r²SCAN+rVV10 predicts that Ag8Hg16In7IrSe32 (space group P1, triclinic) has a unit cell volume of 1780 Å³, a number of atoms in the cell of 64 and a volume per atom of 27.82 Å³.